DFT results

* La3Te4 (space group I-43d): r2SCAN+rVV10 conventional cell volume 900.8 Å³, number of formula units Z 4, volume per atom 32.17 Å³
* 9R copper: r2SCAN meta-GGA unit-cell volume (hexagonal axes) 103.0 Å³, number of atoms in the cell 9
* Mg3SnN (space group Pm-3m): r2SCAN meta-GGA conventional cell volume 82.85 Å³, number of atoms in the cell 5
* NbPd4Pt4 (space group I4/mmm): r2SCAN meta-GGA volume of the unit cell 274.9 Å³, number of formula units Z 2, volume per atom 15.27 Å³